As4 Pd4 Ti3 (space group I4̄2m) was studied in r²SCAN with spin–orbit coupling, where its spin-orbit splitting energy Δ_0 of the valence band equals 0.13 eV, its valence-band spin-splitting energy equals 0.00 meV, its valence-band spin-splitting coefficient α equals 0.05 eV Å and its SOC-induced conduction-band spin splitting equals 0.00 meV.
Within r²SCAN with spin–orbit coupling, Cl9 S1 Sb1 (space group R3̄m) is found to have a spin-orbit splitting energy Δ_0 of the valence band of 0.073 eV, a valence-band spin-splitting energy of 0.00 meV, a valence-band spin-splitting coefficient α of 0.00 eV Å, a SOC-induced conduction-band spin splitting of 0.00 meV and a conduction-band spin-splitting constant α of 0.00 eV Å.